formula; space group; system; theory; result
CdPb3S3Se; R3m; -; SevenNet-l3i5 (machine-learned potential); lowest zone-center optical phonon frequency (negative if imaginary) 28.63 cm-1
ZrCu2Ga2; I4/mmm; -; MACE-MPA-0 (machine-learned potential); lowest zone-center optical phonon frequency (negative if imaginary) 78.82 cm-1
BiTe2; C2/m; -; PBEsol; lowest zone-center optical phonon frequency (negative if imaginary) 29.63 cm-1
TiO2; Pna21; -; PET-MAD-S 1.6 (machine-learned potential); lowest zone-center optical phonon frequency (negative if imaginary) 24.99 cm-1
Sb2Te2O7; C2/m; -; MACE-MPA-0 (machine-learned potential); lowest zone-center optical phonon frequency (negative if imaginary) -71.55 cm-1
NiPdAg2O4; P2/m; biaxial ε_∥ = -1%, (001) plane; PBEsol; lowest zone-center optical phonon frequency (negative if imaginary) 34.78 cm-1
Cs2SnClBr5; I4mm; constrained to the Cs2GeClBr5 lattice; r2SCAN; lowest zone-center optical phonon frequency (negative if imaginary) 36.63 cm-1
Be3CdSeTe3; R3m; constrained to the Be3ZnSeTe3 lattice; r2SCAN; "lowest zone-center optical phonon frequency (negative if imaginary) 29.17 cm-1; ⟨ε_∞⟩ 6.969; n_∞ (orientational average) 2.640"